Calculated properties

| crystal | symmetry | system | functional | average outward displacement of the defect's nearest neighbors [angstrom] | maximum atomic displacement in the host lattice [angstrom] |
|---|---|---|---|---|---|
| Cu2 Fe2 La3 Si4 | Immm, no. 71 | neutral Fe-site vacancy (V$_\text{Fe}$), supercell size: 33 atoms | r2SCAN meta-GGA | 0.017 | 0.057 |
| Na2GeHfSe4 | P2/m | neutral Hf-on-Na antisite (site 1 of 2), 32-atom cell | r2SCAN meta-GGA | -0.197 | 0.259 |
| ScZn2 | P6/mmm | neutral Zn-on-Sc antisite, 36-atom cell | r2SCAN meta-GGA | -0.010 | 0.040 |
| Ga3PAs2 | C2221 | neutral As-on-P antisite, 24-atom cell | r2SCAN meta-GGA | 0.057 | 0.059 |
| Cr2 Hf2 N5 Ti1 | R$\bar{3}$m, no. 166 | neutral Cr-on-Ti antisite defect (Cr$_\text{Ti}$), supercell size: 40 atoms | r2SCAN meta-GGA | -0.019 | 0.025 |
| Ni1 Pt9 Ta2 | P4/mmm, no. 123 | neutral Pt-site vacancy (V$_\text{Pt}$) (site 4 of 4), supercell size: 24 atoms | r2SCAN meta-GGA | -0.054 | 0.148 |
| Co1 Fe4 Ni11 | C2/m, no. 12 | neutral Fe-site vacancy (V$_\text{Fe}$) (next to 1 Co and 11 Ni), supercell size: 48 atoms | DFT (PBEsol) | -0.019 | 0.028 |
| C8 Ta5 Zr3 | Cm, no. 8 | neutral Ta-site vacancy (V$_\text{Ta}$) (site 4 of 5), supercell size: 48 atoms | r2SCAN meta-GGA | 0.091 | 0.116 |